DFT results

| Formula | Space group | Theory | Result |
|---|---|---|---|
| BaSrTe2 | R-3m | DFT-PBEsol | unit-cell volume (hexagonal axes) 466.3 Å³; number of formula units Z 3; volume per atom 38.86 Å³ |
| tetragonal BCLa2O2 | I4mm | DFT (r2SCAN) | conventional cell volume 212.5 Å³; number of atoms in the cell 12; volume per atom 17.71 Å³ |
| Zn2AsBr | I-42d | r2SCAN+rVV10 | unit-cell volume (Z = 4) 391.2 Å³ |
| monoclinic Rh2SnTe | P2_1/c | DFT (r2SCAN) | cell volume (Z = 4) 301.9 Å³ |
| Fe2GeO4 | Fd-3m | vdW-DF-cx | unit cell volume 584.6 Å³; number of formula units Z 8; volume per atom 10.44 Å³ |
| cubic TiZr3 | Pm-3m | DFT-PBEsol | volume of the conventional unit cell 83.48 Å³; number of formula units Z 1; volume per atom 20.87 Å³ |
| trigonal C5Mo2Si2Ta | P3m1 | vdW-DF-cx | conventional cell volume (10 atoms) 121.3 Å³ |
| Li3TaO4 | Pmn21 | SevenNet-l3i5 (machine-learned potential) | unit cell volume (Z = 2) 188.3 Å³ |
| CaCdAsH | P63mc | DFT-PBEsol | conventional cell volume 156.1 Å³; number of formula units Z 2 |
| tetragonal Mg2OS | I-42d | DFT-PBEsol | unit-cell volume 260.5 Å³; number of formula units Z 4 |
| rhombohedral BaCl6Ni | R-3m | PET-OMAD-S (machine-learned potential) | unit cell volume (hexagonal axes, 24 atoms) 558.5 Å³; volume per atom 23.27 Å³ |
| InGa6P7 | R3 | GFN1-xTB (tight binding) | conventional cell volume (hexagonal axes) 958.4 Å³; number of atoms in the cell 42 |